DFT results

[r2SCAN meta-GGA] FeZnPb2O6 (R3, no. 146): unit-cell volume (hexagonal axes, Z = 3) = 376.3 Å³, volume per atom = 12.54 Å³
[r2SCAN meta-GGA] TlS (Pna21): unit-cell volume = 469.3 Å³, number of atoms in the cell = 16
[r2SCAN+rVV10] C8H9BO5 (P-1, no. 2): unit-cell volume (Z = 2) = 410.3 Å³
[HSE06 hybrid DFT] MoCuNi2 (I4/mmm): unit-cell volume (Z = 2) = 94.62 Å³
[r2SCAN meta-GGA] Sr2CaWO6 (C2/m, no. 12): unit-cell volume (20 atoms) = 277.6 Å³
[PET-OMAD-S (machine-learned potential)] HgTlAlSeTe3 (P1, no. 1): unit-cell volume (7 atoms) = 220.5 Å³, volume per atom = 31.50 Å³
[r2SCAN+rVV10] HgIn4Te3 (P2/c, no. 13): unit-cell volume = 469.8 Å³, number of atoms in the cell = 16
[SevenNet-0 (machine-learned potential)] PbS2 (Pa-3): unit-cell volume = 339.4 Å³, number of formula units Z = 4, volume per atom = 28.29 Å³
[r2SCAN meta-GGA] Al8Sb2Te9 (P21): unit-cell volume (Z = 2) = 1207 Å³, volume per atom = 31.77 Å³
[PBE+U] K2ZnVO4 (Cmc2_1, no. 36): unit-cell volume (Z = 4) = 566.7 Å³
[r2SCAN meta-GGA] VMoF6 (R-3, no. 148): unit-cell volume (hexagonal axes, 24 atoms) = 314.9 Å³
[r2SCAN+D3(BJ)] Cu2ZnSnO4 (C2/m, no. 12): unit-cell volume (16 atoms) = 196.3 Å³
[r2SCAN+U] NiCr2ZrO6 (R3): unit-cell volume (hexagonal axes, 30 atoms) = 315.6 Å³, volume per atom = 10.52 Å³
[HSE06+D3] TlGaSe2 (I-4m2): unit-cell volume (8 atoms) = 200.0 Å³, volume per atom = 25.00 Å³
[PET-OMAD-S+D3(BJ) (machine-learned potential)] BaB2ZrO6 (R-3, no. 148): unit-cell volume (hexagonal axes) = 382.1 Å³, number of atoms in the cell = 30